a learned potential, quasi-harmonic to first order, on a structure that the potential relaxed and DFT didn't gives CuAlTeS (Cc) an average linear thermal expansion coefficient at 300 K (machine-learning potential) of 8.1 ppm/°C, a mean αL (ML potential, 300–1000 K) of 8.9 ppm/°C, an average Grüneisen parameter at 300 K from a machine-learning potential of 1.00 and a (∂P/∂T)_V at 300 K from a machine-learned interatomic potential of 1.67 MPa/K.